TlSe-type InGaSe2 | BEEF-vdW | unit cell volume 443.9 Å³ | number of formula units Z 4